{"compound": "tetragonal HfZrPt2", "space_group": "P4mm, no. 99", "method": "DFT-PBEsol", "cell volume [Å³]": 73.83, "number of formula units Z": 1, "volume per atom [Å³]": 18.46}
{"compound": "orthorhombic Pt3ZnSb2", "space_group": "Cmcm, no. 63", "method": "MACE-MPA-0 (machine-learned potential)", "cell volume [Å³]": 475.0, "number of formula units Z": 4, "volume per atom [Å³]": 19.79}
{"compound": "tetragonal LaPdPb2Si", "space_group": "I4mm, no. 107", "method": "DFT-PBEsol", "cell volume [Å³]": 240.1, "number of atoms in the cell": 10}
{"compound": "MgZn2O3", "space_group": "P3m1", "method": "DFT-PBEsol", "cell volume [Å³]": 141.8, "number of atoms in the cell": 12}
{"compound": "hexagonal Sc3Si5", "space_group": "P-62m, no. 189", "method": "DFT-PBEsol", "cell volume (8 atoms) [Å³]": 130.4}
{"compound": "tetragonal MgTaPtAu", "space_group": "P4/mmm, no. 123", "method": "PET-OMat-S (machine-learned potential)", "cell volume (Z = 2) [Å³]": 136.2, "volume per atom [Å³]": 17.02}
{"compound": "triclinic Ta4As5P3", "space_group": "P1, no. 1", "method": "PET-OMAD-S (machine-learned potential)", "cell volume [Å³]": 202.6, "number of formula units Z": 1, "volume per atom [Å³]": 16.88}
{"compound": "triclinic FeThI5Cl", "space_group": "P1, no. 1", "method": "r2SCAN+U", "cell volume [Å³]": 337.3, "number of formula units Z": 1}
{"compound": "tetragonal Zr5Al3", "space_group": "I4/mcm, no. 140", "method": "DFT-r2SCAN", "cell volume (32 atoms) [Å³]": 663.4, "volume per atom [Å³]": 20.73}
{"compound": "orthorhombic Zn2AsN3", "space_group": "Cmc21, no. 36", "method": "DFT-HSE06", "cell volume [Å³]": 276.5, "number of atoms in the cell": 24, "volume per atom [Å³]": 11.52}
{"compound": "monoclinic La4N2Se3", "space_group": "C2/c, no. 15", "method": "r2SCAN+rVV10", "cell volume (Z = 4) [Å³]": 907.9}
{"compound": "orthorhombic LiGaSTe", "space_group": "Aem2, no. 39", "method": "DFT-PBE", "cell volume [Å³]": 829.0, "number of atoms in the cell": 32}
{"compound": "tetragonal Al3PAs2", "space_group": "I-4m2, no. 119", "method": "PET-MAD-S 1.6 (machine-learned potential)", "cell volume [Å³]": 265.3, "number of atoms in the cell": 12}
{"compound": "rhombohedral Sr2AsCl", "space_group": "R-3m, no. 166", "method": "DFT (LDA)", "cell volume (hexagonal axes, Z = 3) [Å³]": 342.1}
{"compound": "tetragonal Na2InAlSe4", "space_group": "I-4, no. 82", "method": "DFT-PBEsol", "cell volume [Å³]": 444.5, "number of formula units Z": 2, "volume per atom [Å³]": 27.78}
{"compound": "tetragonal Sr2Ti2As2OF2", "space_group": "I4/mmm, no. 139", "method": "PET-OMat-S (machine-learned potential)", "cell volume (Z = 2) [Å³]": 326.3, "volume per atom [Å³]": 18.13}